First-principles data

crystal; space group; functional; result
orthorhombic ZrTi3H4; Cmmm; PBEsol; "unit cell volume 167.0 Å³; number of formula units Z 2"
trigonal Co3NiSn2; P-3; r²SCAN; "cell volume (30 atoms) 465.3 Å³; volume per atom 15.51 Å³"